Computed values

| crystal | symmetry | method | result |
|---|---|---|---|
| AgPt | P-6m2 | r2SCAN meta-GGA | cell volume V 32.12 Å³; number of formula units Z 1 |
| ZrSr2GeO6 | R32 | r2SCAN meta-GGA | cell volume V (hexagonal axes, Z = 6) 750.6 Å³ |
| BeZn2O3 | Cmc2_1 | HSE06+D3 | cell volume V 231.8 Å³; number of formula units Z 4 |
| VHfSi8C10 | Cm | DFT (PBE) | volume of the unit cell 446.5 Å³; number of atoms in the cell 40 |